DFT results

Ba1 O6 Pb1 Ru2 (space group P3m1) by DFT-r2SCAN → volume of the conventional unit cell (10 atoms) 147.6 Å³, volume per atom 14.76 Å³
Ag3 Rb1 Te2 (space group P-3m1) by WC (remark: doubtful: it relaxed to a cell whose proportions differ from the given one's by over 8%) → volume of the conventional unit cell 198.7 Å³, number of formula units Z 1
P3 Ru1 (space group Im-3) by DFT-r2SCAN → volume of the conventional unit cell 518.1 Å³, number of atoms in the cell 32, volume per atom 16.19 Å³
MgHg2Se3 (space group P3m1) by optB86b-vdW → volume of the conventional unit cell 172.1 Å³, number of atoms in the cell 6